Computed values

| Crystal | Symmetry | System | Functional | Remark | Result | experimental value |
|---|---|---|---|---|---|---|
| Li2B12H12 | P21/c | - | DFT (r2SCAN) | - | principal EFG component Vzz at the Li site -0.057 ×10²¹ V/m²; Li-site field-gradient asymmetry parameter 0.67; modulus of the lithium nuclear quadrupole coupling e²Qq/h 0.055 MHz; highest Li NQR frequency 0.030 MHz | - |
| ZrIrPdCu | Pmmm | - | DFT (r2SCAN) | - | single-crystal elastic constant C11 297 GPa; single-crystal elastic constant C12 190 GPa; single-crystal elastic constant C13 136 GPa; single-crystal elastic constant C22 292 GPa; single-crystal elastic constant C23 145 GPa; single-crystal elastic constant C33 276 GPa | - |
| ZrMoS4 | Pmmn | - | r2SCAN+rVV10 | - | lowest optical-branch frequency at the BZ center (negative for an imaginary mode) 24.86 1/cm | - |
| antimony thiophosphate (SbPS4) | C2221 | - | r2SCAN + spin-orbit coupling | - | valence-band spin splitting Δv 17 meV; linear-in-k valence-band spin-splitting parameter 0.19 eV Å; conduction-band spin splitting 110 meV; coefficient α of the linear-in-k spin splitting in the conduction band 0.73 eV Å | - |
| Mg3PdGa | Pmmn | - | DFT (r2SCAN) | - | ε1 at 633 nm -16; imaginary dielectric function ε2(633 nm) 24 | - |
| BiYF6 | Fm-3m | - | DFT (PBEsol) | - | static relative permittivity 7.8 | - |
| Sc3Te4 | C2/m | - | r2SCAN+rVV10 | - | Sc 3d electron count per atom (filled states) 1.8; occupied Sc 3d band center relative to the Fermi level -2.90 eV; Te 5s electron count per atom (filled states) 1.8; occupied Te 5s band center relative to the Fermi level -11.80 eV; Te 5p electron count per atom (filled states) 4.7; occupied Te 5p band center relative to the Fermi level -3.40 eV | - |
| CaPt4Sn12 | Im-3 | - | DFT (r2SCAN) | - | dNN(Pt–Sn) 2.67 angstrom; dNN(Ca–Sn) 3.58 angstrom | - |
| ordered AgGa0.5Al0.5S2 | I-4 | - | DFT (r2SCAN) | - | V/N 21.4 Å³/atom | - |
| wurtz-stannite Li2CdSiS4 | - | - | hybrid DFT (HSE06) | - | theoretical energy gap 3.86 eV | band gap 3.76 eV (orthorhombic) |
| interface between CaTc and amorphous HfO2 | - | - | DFT (r2SCAN) | a learned potential made the glass | metal work function after separation from the dielectric 2.86 eV; work per unit area to separate the interface without relaxation 2.75 J m⁻² | - |
| Ba6SeS5 | C2/m | - | r2SCAN+rVV10 | - | average Bader volume of Ba 27.9 Å^3; average Bader volume of Se 41.8 Å^3; average Bader volume of S 37.9 Å^3 | - |
| HfNbAg2Ge4 | P4mm | - | DFT (r2SCAN) | - | shear modulus of elasticity 64.8 GPa; modulus of elasticity 166 GPa; Poisson ratio (ν) 0.28; crystallographic density Dx 9.35 g/cm^3; inverse volume compressibility 124 GPa; universal anisotropy index A^U 0.70 | - |
| body-centered tetragonal indium | - | -2% [001] uniaxial strain | DFT (LDA) | - | basal-plane ρλ 7.256 10⁻¹⁶ Ω m²; ρ0λ along c 7.003 10⁻¹⁶ Ω m² | - |
| Ba3Ti2NbO9 | P-3m1 | - | r2SCAN+U | - | logarithmic derivative of the magnetic moment with respect to volume 5.96; inverse volume compressibility 172 GPa | - |
| interface between Ba and amorphous Al2O3 | - | - | r2SCAN with HSE06 band edges | a learned potential made the glass; doubtful | Schottky barrier height for holes 5.022 eV | - |
| CrNb3S6 | P6322 | - | DFT (r2SCAN) | - | ΔEf -1.32 eV atom⁻¹ | - |
| C28H22N4 | P-1 | - | r2SCAN+rVV10 | - | average Bader volume of C 10.2 Å^3; average Bader volume of H 6.3 Å^3; average Bader volume of N 12.6 Å^3 | - |
| Ag2Te4O11 | P-1 | - | DFT (r2SCAN) | - | E_above_hull 0.0 meV per atom; atomization energy per atom 3.59 eV atom⁻¹; crystallographic density Dx 6.66 g/cm^3; formation enthalpy with spin-orbit coupling -0.867 eV atom⁻¹ | - |
| LuY7O12 | I212121 | - | DFT (r2SCAN) | signs depend on the cell's orientation | piezoelectric charge coefficient d14 0.0 pC/N; piezoelectric charge coefficient d25 0.1 pC/N; piezoelectric charge coefficient d36 0.3 pC/N | - |
| VNi14Cu | P4/mmm | - | DFT (r2SCAN) | - | shortest Ni–Ni bond length 2.46 angstrom; dNN(Ni–Cu) 2.47 angstrom; dNN(V–Ni) 2.47 angstrom | - |
| amorphous Al0.9Sn0.1O0.94N0.4 on a GaN substrate | - | - | r2SCAN with hybrid band edges | a learned potential made the glass; this method failed a lab check: barrier for electrons | conduction band offset (Al0.9Sn0.1O0.94N0.4 relative to GaN) 0.675 eV | - |
| ordered LiMg0.5Zn0.5As | P-4m2 | - | DFT (r2SCAN) | - | CBM effective mass 0.28 m_e | - |
| Ta5Nb6Mo | Cmmm | - | DFT (r2SCAN) | - | principal EFG component Vzz at the Mo site 1.28 ×10²¹ V/m²; Mo-site field-gradient asymmetry parameter 0.35; modulus of the molybdenum nuclear quadrupole coupling e²Qq/h 0.684 MHz; highest Mo NQR frequency 0.200 MHz | - |
| Bi8Te3 | R-3m | - | PBEsol+D3(BJ) | doubtful: it includes the strain energy of another functional's geometry | ΔEf -0.08 eV atom⁻¹ | - |
| Na2SnTeO6 | P21/c | - | hybrid DFT (HSE06) | - | theoretical energy gap 3.03 eV | - |
| amorphous ScYO3 on a 4H-SiC substrate | - | - | r2SCAN with hybrid band edges | a learned potential made the glass | valence band offset (hole barrier) 2.399 eV | - |
| Zr12ZnAl3 | P4/mmm | - | DFT (r2SCAN) | - | ε1 at 633 nm -1.5; imaginary dielectric function ε2(633 nm) 21 | - |
| Ti2ZrSe5Te | P3m1 | +3% biaxial (0001) strain at constant perpendicular cell length | optPBE-vdW | doubtful: the average over energy may be far from the value at the Fermi level itself, and can even change the other way | electronic DOS in a window of about ±0.2 eV centered on the Fermi energy 0.279 states/eV per atom | - |
| ordered K0.5Na0.5MnCl3 | C2/c | - | hybrid DFT (HSE06) | - | theoretical energy gap 5.56 eV | - |
| Mn4SiO10 | P42/m | - | r2SCAN+U | - | bulk elastic modulus 263 GPa | - |
| GdHoAg2O4 | P-3m1 | - | DFT (r2SCAN) | - | me* in the ab plane 0.88 m_e; electron effective mass along c 0.40 m_e | - |